DFT results

We ran DFT-r2SCAN on AlLaTeO$_6$ (No. 188) (temperature: 300) and found that its κ$_L$ along c at 300 K (r2SCAN-BTE) is 11.31 W m⁻¹ K⁻¹.
When Pd$_2$SeBr$_2$ (No. 141) is calculated with r2SCAN+rVV10 shifted to the HSE06 gap, the calculated onset energy in excess of the band gap E$_g$ is 0.53 eV, the direct optical absorption onset E$_{onset}$ at 10 μm⁻¹ is 2.17 eV and the ideal solar cell efficiency η (thickness L = 0.5 μm, direct absorption) is 15.0 %.
We ran r2SCAN+rVV10 on ferroelectric orthorhombic HfO$_2$(100) grown on bcc Mo(100) (remark: this method missed its lab check) and found that its normal component of the film's electronic dielectric tensor is 4.63.
We ran DFT-r2SCAN on the Nb$_2$Li$_6$O$_7$ (212) surface (No. 2) (Li termination above LiNbO, from the bulk band edges) and found that its E$_{vac}$ − E$_{VBM}$ is 2.65 eV.
We ran DFT-r2SCAN on SnCuRu$_2$Sc$_4$ (No. 166) and found that its interband ε$_2$ at 0.5 eV is 74, its interband ε$_2$ at 0.75 eV is 45, its interband ε$_2$ at 1 eV is 37, its interband ε$_2$ at 1.25 eV is 24, its interband ε$_2$ at 1.5 eV is 15 and its interband ε$_2$ at 2 eV is 13.
We ran PET-OMat-S (machine-learned potential) on MoSi2-type AlCr$_2$ (uniaxially strained by -1% along [100]) (remark: without LO-TO splitting) and found that its ω$_{max}$(Γ) is 373 cm^-1.
We ran r2SCAN+rVV10 on RbPCl4 (C2/m) and found that its E$_{hull}$ is 60 meV atom⁻¹, its cohesive energy is 2.89 eV atom⁻¹ and its density is 2.25 g/cm3.
When CuPb$_2$S$_3$ (No. 71) is calculated with HSE12, the Debye temperature (elastic) is 224.2 K.
When Bi$_2$RbCs$_2$Br$_9$ (No. 150) is calculated with r2SCAN+rVV10, the m$_h$ (∥ ab) is 2.5 m_0 and the c-axis hole mass m$_h$,c is 0.75 m_0.
We ran DFT-r2SCAN on Rh$_2$La$_2$Si (No. 15) and found that its density of electronic states at ε$_F$ is 0.65 per eV per atom.
When W2V2S5Te3 (Pm) is calculated with r2SCAN+D3(BJ), the density of states within about 0.4 eV of the Fermi energy is 0.502 states/eV per atom.
When a substitutional Tm impurity at the Sm site (Tm$_{Sm}$) in CsSmC$_2$O$_6$ (No. 15) is calculated with r2SCAN with HSE06 band edges, the ZPL energy for electron capture by the +1 charge state is 4.89 eV, the lattice reorganization energy λ (e⁻ capture, initial q = +1) is 1.28 eV, the mean phonon energy ħω for electron capture at q = +1 is 86 meV, the classical nonradiative multiphonon (NMP) barrier for electron capture in charge state +1 is 2.55 eV, the PL band maximum ħω_max for radiative capture of a CBM electron in charge state +1 is 3.61 eV and the photoluminescence linewidth at 300 K for recombination of a conduction-band electron with the defect in charge state +1 is 0.81 eV.
We ran DFT-r2SCAN on SnPtCd (No. 216) and found that its V/N is 21.7 Å3/atom.
When Be$_3$Zr$_3$Si$_2$B (No. 63) is calculated with DFT-r2SCAN, the bulk modulus is 153 GPa.
We ran DFT-r2SCAN on Al$_2$GaBAs$_4$ (No. 156) and found that its lowest optical phonon frequency at Γ (imaginary shown as negative) is 57.79 cm^-1.
We ran DFT-r2SCAN on CuPd$_4$Ba$_2$Sb$_3$ (No. 115) and found that its C$_{abs}$/V of a small sphere in water (400–700 nm) is 25 μm²/μm³ and its C$_{abs}$/V of a small sphere in water (700–1350 nm) is 9.6 μm²/μm³.
When Sc$_2$GeTe$_4$ (No. 166) is calculated with r2SCAN+rVV10 (remark: the crystal is unstable), the energy required to release Te as the elemental solid is -0.40 eV per Te atom.
When CuCsPS$_3$ (No. 14) is calculated with r2SCAN+rVV10, the electron effective mass for density of states calculations is 2.1 m_0, the 300 K effective density of conduction-band states N$_C$ is 7.6e+19 cm^-3, the energy of the next conduction band above the lowest one is 0.01 eV, the valence-band hole effective mass is 3.5 m_0, the DOS effective mass m*$_{DOS}$ (holes) is 3.3 m_0 and the effective valence band density of states (300 K) is 1.5e+20 cm^-3.
When SnZnAuZr (No. 47) is calculated with DFT-r2SCAN, the V/N is 18.9 Å3/atom.
When a Rb antisite on the Tb site (Rb$_{Tb}$) in YTbRb$_2$O$_4$ (No. 164) (at the allowed chemical potentials that minimize its formation energy) is calculated with r2SCAN with HSE06 band edges (remark: further charges may be stable), the defect formation energy ΔH$_D$,q (q = -1, E$_F$ = E$_V$) is 4.15 eV and the defect formation energy ΔH$_D$,q (q = -2, E$_F$ = E$_V$) is 6.07 eV.
We ran DFT-r2SCAN on Sn$_2$Pd$_2$Mg (No. 59) and found that its bulk modulus is 99 GPa.
We ran r2SCAN+DMFT at 600 K with a fixed double counting, paramagnetic on AlNiCo$_3$Si$_3$ (No. 146) (double counting: fixed, bands: r2scan, kelvin: 600) and found that its DMFT gap in the paramagnetic phase is 0.0 eV, its DMFT mass enhancement 1/Z is 1.28, its DMFT electronic specific heat coefficient per formula unit is 2.6 mJ/(mol K²), its largest long-lived local moment along one axis in paramagnetic DMFT is 0.05 μ_B and its largest DMFT instantaneous local moment m$_{inst}$ along the spin quantisation axis is 1.28 μ_B.
We ran DFT-r2SCAN on RhSbS (No. 29) (remark: without LO-TO splitting) and found that its ω$_{max}$(Γ) is 353 cm^-1.
When an O-site vacancy (V$_{O}$) in Bi$_2$La$_4$O$_9$ (No. 1) (at (0.17, 0.6, 0.58) on Wyckoff site 1a, growth optimized to form this defect) is calculated with r2SCAN with HSE06 band edges, the defect formation energy ΔH$_D$,q (q = +2, E$_F$ = E$_V$) is -2.84 eV, the defect formation energy ΔH$_D$,q (q = +1, E$_F$ = E$_V$) is -0.29 eV, the defect formation energy ΔH$_D$,q (q = -1, E$_F$ = E$_V$) is 4.99 eV and the defect formation energy ΔH$_D$,q (q = -2, E$_F$ = E$_V$) is 7.55 eV.